Simulation summary

r2SCAN predicts that Ra3Tc2O9 (space group R-3m) has a magnetic moment of 0.14 μB/atom.
PBEsol gives Ni4Ru5Cu (space group P4/mmm) a volume per atom of 12.0 Å³/atom.
r2SCAN+rVV10 predicts that KAcTe2 (space group P63/mmc) has an energy separation ΔE to the next valence band of 0.00 eV.
r2SCAN predicts that ordered Hf0.2Ti0.8In (space group P4/mmm) has an In 5p electron count per atom (filled states) of 2.4 and a normalized first moment of the occupied In 5p projected density of states about EF of -3.20 eV.
r2SCAN gives Mg2CuZn (space group P4/mmm) a nearest-neighbour bond length d(Mg–Cu) of 2.71 angstrom and a nearest-neighbour bond length d(Mg–Zn) of 2.81 angstrom.
r2SCAN+rVV10 gives C24H18CuN2O8 (space group P-1) an elastic tensor component C11 of 13.0 GPa, an elastic tensor component C12 of 8.6 GPa, an elastic tensor component C13 of 10.4 GPa, an elastic tensor component C22 of 63.9 GPa, an elastic tensor component C23 of 10.4 GPa and an elastic tensor component C33 of 97.0 GPa.
r2SCAN with HSE06 band edges gives Ga on S's site in chalcopyrite AgGaS2 (space group I-42d) (remark: further charges may be stable) a zero-phonon energy for hole capture at a centre of charge 0 of 1.23 eV, a reorganisation energy λ for hole capture by a centre of charge 0 of 0.27 eV, a ⟨ħω⟩ (h⁺ capture, initial q = 0) of 24 meV, a lower-bound Huang-Rhys factor for capture of a hole by the defect with charge 0 of 11.4, a classical barrier for nonradiative hole capture in charge state 0 of 0.85 eV and a PL band maximum ħω_max for radiative capture of a VBM hole in charge state 0 of 0.96 eV.
r2SCAN+rVV10 gives Ra(H2PO2)2 (space group Ccce) a hull distance of 59 meV atom⁻¹, a cohesive energy of 4.30 eV atom⁻¹, a density ρ of 3.94 g/cm^3 and a formation energy E_f calculated with spin–orbit coupling (SOC) of -1.616 eV atom⁻¹.
r2SCAN gives the (100) surface plane of La3InO6 (space group P21/c) a surface energy per unit area of 0.99 J/m2.
r2SCAN gives MgZrN2 (space group R-3m) an E_form of -1.60 eV atom⁻¹.
BEEF-vdW predicts that NbIr2 (space group C2/m) has an E_form of -0.42 eV atom⁻¹.
r2SCAN+rVV10 shifted to the HSE06 gap predicts that NbS2 (space group Cmcm) has a RI (long-wavelength limit) of 4.67, an electronic contribution to the dielectric constant of 21.8, a real part of the complex refractive index at 589 nm of 2.80, a Δn(λ → ∞) of 1.709, a birefringence at a wavelength of 589 nm of 1.184 and a direct-transition absorption onset at α = 1 × 10⁴ cm⁻¹ of 0.65 eV.
r2SCAN predicts that ZnS (space group P3m1) (for T = 600 K) has a phonon frequency at which cumulative κ_lat reaches 50% of the total of 48 cm-1 and a phonon frequency at which cumulative κ_lat reaches 90% of the total of 109 cm-1.
r2SCAN predicts that Ti2SiSb3 (space group P-4m2) has an E_form of -0.39 eV atom⁻¹.
r2SCAN+rVV10 gives Pu2TeI2 (space group R-3m) a plutonium site moment of 5.41 Bohr magnetons, a tellurium site moment of -0.07 Bohr magnetons and an iodine site moment of -0.04 Bohr magnetons.
r2SCAN predicts that CrB-type SrSi (space group Cmcm) has a Sr-4d N(EF) per eV per Sr atom of 0.35 and a Si-3p N(EF) per eV per Si atom of 0.13.